At the PET-OMat-S (machine-learned potential) level, zirconia in P4₂/nmc shows a unit cell volume of 69.35 Å³ and a number of formula units Z of 2.